Simulation summary

1. diindium trisulfide (Cm): HSE06+D3 lattice parameter a 6.697 angstrom, lattice parameter b 3.786 angstrom, unit-cell edge length c 9.485 angstrom, ρ 4.666 g/cm^3, average nearest-neighbor distance 2.491 angstrom, conventional-cell β 105.3 °; vs expt.: In2S3 (β, I41/amd): density 4.63 g/cm³ (300 K)
2. Hf3In2 (R-3m), at 2 gigapascals: DFT (r2SCAN) lattice parameter a 4.916 angstrom, unit-cell edge length c 15.21 angstrom, ρ 11.97 g/cm^3, average nearest-neighbor distance 2.945 angstrom
3. 3C-carborundum (F-43m): DFT (r2SCAN) lattice parameter a 4.356 angstrom, ρ 3.221 g/cm^3, average nearest-neighbor distance 1.886 angstrom, average nearest-neighbor distance around Si (CN = 4) 1.886 angstrom; vs expt.: a = 4.36 Å (3C, 300 K), density 3.21 g/cm³ (β, cubic, theoretical)
4. V-phase AlSc2Si2: DFT (r2SCAN) lattice parameter a 6.578 angstrom, unit-cell edge length c 4.013 angstrom, ρ 3.309 g/cm^3, average nearest-neighbor distance 2.547 angstrom, average nearest-neighbor distance around Al (CN = 4) 2.596 angstrom
5. hexagonal Laves phase Os2Y: DFT (PBE) lattice parameter a 5.318 angstrom, unit-cell edge length c 8.874 angstrom; vs expt.: a = 5.307, c = 8.786 Å (MgZn2 type (C14))
6. MnNiSn (F-43m): DFT (PBEsol) lattice parameter a 5.788 angstrom, ρ 7.960 g/cm^3, average nearest-neighbor distance 2.506 angstrom
7. GGG (Ia-3d): rev-vdW-DF2 lattice parameter a 12.439 angstrom; vs expt.: a = 12.376 Å (garnet, flux grown)
8. C7Si6Ta (R3m), Ge dopant on a C site (GeC) (site 7 of 7), doped with 14.3% germanium: DFT (r2SCAN) lattice parameter a 3.168 angstrom, unit-cell edge length c 57.89 angstrom, average distance from the dopant site to its 4 nearest neighbors 2.328 angstrom, relative change in mean atomic volume 9.993 %
9. CaAu2In2 (P-1), Cd substituting for In (5-fold site), 1 in 12: DFT (r2SCAN) lattice parameter a 4.819 angstrom, lattice parameter b 5.358 angstrom, unit-cell edge length c 9.364 angstrom, average distance from the dopant site to its 5 nearest neighbors 2.857 angstrom, relative change in mean atomic volume -0.450 %
10. CuS3SnY (P2_1/m), (001)-plane biaxial strain: +3%: hybrid DFT (HSE06) lattice parameter a 4.143 angstrom, lattice parameter b 10.56 angstrom, unit-cell edge length c 6.577 angstrom, ρ 4.434 g/cm^3, average nearest-neighbor distance 2.465 angstrom, shortest Sn–neighbor distance in the first coordination shell 2.667 angstrom
11. spinel Cu2GeO4, P dopant on an O site (PO), 1/16 substitution: DFT (r2SCAN) lattice parameter a 5.619 angstrom, unit-cell edge length c 10.17 angstrom, average distance from the dopant site to its 3 nearest neighbors 2.188 angstrom, relative change in mean atomic volume 5.808 %
12. BPd3 (Pnma), Ag dopant on a Pd site (AgPd) (14-fold site), doped with 8.33% silver: DFT (r2SCAN) lattice parameter a 5.522 angstrom, lattice parameter b 7.652 angstrom, unit-cell edge length c 4.871 angstrom, average distance from the dopant site to its 2 nearest neighbors 2.329 angstrom, relative change in mean atomic volume 1.195 %